DFT results

With r²SCAN, we obtain for interstitial Ni (Ni_i) in Zr3Zn2O (zirconium zinc oxide) [P4132] a binding energy of a single interstitial Ni atom of -1.50 eV, a ΔV_rel(Ni_i) of 13.8 Å^3 and a change in total magnetization of the cell upon insertion of one Ni atom of -2.43 μ_B.